## NaLaGa4S8 (Fddd), Si on Ga's site, site 32h at 0.12 0.26 0.75, in the growth that favours it most
r2SCAN with HSE06 band edges results
remark: further charges may be stable
charge-state +1 formation energy (E_F at the VB maximum): -1.61 eV
charge-state -1 formation energy (E_F at the VB maximum): 4.61 eV